Simulation summary

- AlGaMgSe2Te2 (C2): r²SCAN+rVV10 vibrational contribution to the entropy at 50 K 39.2 J/(mol K), vibrational contribution to the entropy at 100 K 98.0 J/(mol K), vibrational contribution to the entropy at 200 K 189.0 J/(mol K), vibrational contribution to the entropy at 298 K 252.0 J/(mol K), vibrational contribution to the entropy at 600 K 369.6 J/(mol K), vibrational contribution to the entropy at 1000 K 457.8 J/(mol K)
- AlPd4Y (Cmmm): r2SCAN energy above the hull (EAH) 86 meV atom⁻¹, cohesive energy of the solid 4.87 eV/atom, density of states at the Fermi energy 0.31 per eV per atom, bare linear specific-heat coefficient γ_b 4.44 mJ/(mol K²), mass density 8.64 g/cm³
- amorphous Ge48Si12Se40: r²SCAN+rVV10 (remark: a learned potential made the glass) lattice vibrational entropy at 300 K 4.35 k_B per atom, zero-point energy 32.0 meV atom⁻¹
- AuGe13Si17P (Pm): r2SCAN energy above the hull (EAH) 44 meV atom⁻¹, cohesive energy of the solid 4.25 eV/atom, density of states at the Fermi energy 0.08 per eV per atom, bare linear specific-heat coefficient γ_b 5.8 mJ/(mol K²), mass density 4.05 g/cm³, DFT+SOC formation energy 0.019 eV/atom
- MgRuO3 (P6322): PBEsol+DMFT coefficient of the T-linear term in the electronic heat capacity 25.265 mJ/(mol K²)
- CuInPtTi (F-43m), on the lattice of TiNiCuIn: PBEsol+DMFT coefficient of the T-linear term in the electronic heat capacity 4.208 mJ/(mol K²)
- CdSeTeZn (I2_12_12_1): r²SCAN+rVV10 vibrational contribution to the entropy at 50 K 30.4 J/(mol K), vibrational contribution to the entropy at 100 K 71.6 J/(mol K), vibrational contribution to the entropy at 200 K 130.0 J/(mol K), vibrational contribution to the entropy at 298 K 168.0 J/(mol K), vibrational contribution to the entropy at 600 K 236.0 J/(mol K), vibrational contribution to the entropy at 1000 K 286.8 J/(mol K)
- C4MoTa3 (Pm-3m): PBEsol+DMFT coefficient of the T-linear term in the electronic heat capacity 8.536 mJ/(mol K²)
- NbTa6 (C2/m), (100) surface plane, 5.1 Å film: PBEsol+DMFT coefficient of the T-linear term in the electronic heat capacity 17.899 mJ/(mol K²)
- CaLiN (Pnma): r2SCAN vibrational contribution to the entropy at 50 K 1.5 J/(mol K), vibrational contribution to the entropy at 100 K 9.6 J/(mol K), vibrational contribution to the entropy at 200 K 33.0 J/(mol K), vibrational contribution to the entropy at 298 K 54.3 J/(mol K), vibrational contribution to the entropy at 600 K 100.2 J/(mol K), vibrational contribution to the entropy at 1000 K 137.1 J/(mol K)
- Ga4In9Mg11 (Cmmm): r2SCAN energy above the hull (EAH) 38 meV atom⁻¹, cohesive energy of the solid 2.26 eV/atom, density of states at the Fermi energy 0.34 per eV per atom, bare linear specific-heat coefficient γ_b 19.0 mJ/(mol K²), mass density 5.04 g/cm³
- Al2CaNi3 (P6/mmm): PET-OMat, by thermodynamic integration melting point predicted by a universal machine-learning interatomic potential 1201 K, latent heat of fusion (universal MLIP) 106.8 kJ/mol, volume change on melting (universal potential) 4.9 %